Computed values

Cs2LiTlF6 (space group Fm-3m); r2SCAN; valence-band separation E_v1 − E_v2 0.00 eV
Tl2SrP2O6 (space group C2/m); r2SCAN; valence-band separation E_v1 − E_v2 0.71 eV